We ran hybrid DFT (HSE06) on monoclinic Bi1 Nb1 Se1 (C2/m, monoclinic) and found that its theoretical band gap with spin-orbit coupling is 0.00 eV.

We ran hybrid DFT (HSE06) on a random solid solution of SnTe0.259Se1.741 (P-3m1, trigonal) and found that its theoretical band gap with spin-orbit coupling is 0.90 eV.

When a random alloy of Sn0.879Si0.121Se2 (P-3m1) is calculated with hybrid DFT (HSE06), the theoretical band gap with spin-orbit coupling is 1.13 eV, the least direct gap at the points calculated is 2.07 eV, the theoretical gap bowing is 0.69 eV and the bowing with spin-orbit coupling is 0.49 eV.

When cubic Rh1 Te1 Y1 (F-43m, cubic) (temperature: 600, carriers: holes, doping: 19) is calculated with r2SCAN's bands with HSE06's correction to the gap (with spin-orbit coupling), the theoretical band gap with spin-orbit coupling is 0.89 eV.

When HfFePd6 (P4/mmm) is calculated with DFT (r2SCAN), the theoretical band gap with spin-orbit coupling is 0.00 eV.

When orthorhombic Au5 Ca2 Ga3 (Cmc21, orthorhombic) is calculated with DFT (r2SCAN), the theoretical band gap with spin-orbit coupling is 0.00 eV.

When tetragonal Ga3 In1 La2 Pt4 (P-4m2, tetragonal) is calculated with DFT (r2SCAN), the theoretical band gap with spin-orbit coupling is 0.00 eV.

We ran r2SCAN+U+rVV10 on orthorhombic Ag1 Br5 Cu1 Tl2 (Cmc21, orthorhombic) and found that its theoretical band gap with spin-orbit coupling is 0.00 eV.

We ran DFT (r2SCAN) on rhombohedral Fe3 Ge1 Hf2 (R-3m, rhombohedral) and found that its theoretical band gap with spin-orbit coupling is 0.00 eV.

We ran DFT (r2SCAN) on tetragonal Sb2 Si1 Ti1 Zr4 (I4/mcm, tetragonal) and found that its theoretical band gap with spin-orbit coupling is 0.00 eV.

When monoclinic K2 Pu2 S6 Ti1 (C2/m, monoclinic) is calculated with r2SCAN+rVV10, the theoretical band gap with spin-orbit coupling is 0.10 eV.

When cubic Hg4 Ni1 (Im-3m, cubic) is calculated with DFT (r2SCAN), the theoretical band gap with spin-orbit coupling is 0.00 eV.